{"compound": "ordered Hf0.5Zr0.5O2", "space_group": "P2_1", "method": "r2SCAN", "remark": "signs depend on the cell's orientation", "Pockels coefficient r41 [pm/V]": -0.24, "Pockels coefficient r52 [pm/V]": -0.18}
{"compound": "HfZrON2", "space_group": "I4mm", "method": "r2SCAN", "remark": "signs depend on the cell's orientation", "Pockels coefficient r51 [pm/V]": -1.29, "Pockels coefficient r33 [pm/V]": 0.69, "Pockels coefficient r13 [pm/V]": -0.44}
{"compound": "SrAlGeH", "space_group": "P3m1", "method": "r2SCAN", "remark": "signs depend on the cell's orientation", "Pockels coefficient r33 [pm/V]": -7.37, "Pockels coefficient r51 [pm/V]": -0.31, "Pockels coefficient r13 [pm/V]": -0.13, "Pockels coefficient r22 [pm/V]": 0.12}
{"compound": "Sr2LaF7", "space_group": "P3m1", "method": "r2SCAN", "remark": "signs depend on the cell's orientation", "Pockels coefficient r22 [pm/V]": -1.42, "Pockels coefficient r33 [pm/V]": -0.51, "Pockels coefficient r13 [pm/V]": -0.17, "Pockels coefficient r51 [pm/V]": 0.14}
{"compound": "La3Y13O24", "space_group": "C2", "method": "r2SCAN", "remark": "signs depend on the cell's orientation", "Pockels coefficient r52 [pm/V]": 0.00, "Pockels coefficient r63 [pm/V]": 0.00}